Calculated properties

When monoclinic ScNaS₂O₈ [C2/m] is calculated with MACE-MPA-0 (machine-learned potential), the volume of the conventional unit cell (24 atoms) is 335.9 Å³.